First-principles data

crystal & symmetry & functional & result \\
\hline
VBrCl$_{2}$ & #2 & r²SCAN+U+rVV10 shifted to the HSE06 gap & long-wavelength refractive index 1.99; optical dielectric constant 3.96; refractive index at a wavelength of 589 nm 2.07; Δn (long-wavelength limit) 0.208; Δn at 589 nm 0.254; Abbe value 14 \\
Cs$_{2}$Bi$_{2}$PaTe$_{6}$ & #12 & r²SCAN+rVV10 shifted to the HSE06 gap & long-wavelength refractive index 2.64; optical dielectric constant 6.97; refractive index at a wavelength of 589 nm 2.88; Δn (long-wavelength limit) 0.290; Δn at 589 nm 0.417; lowest photon energy with direct absorption coefficient α$_{dir}$ ≥ 1 μm⁻¹ 3.48 eV \\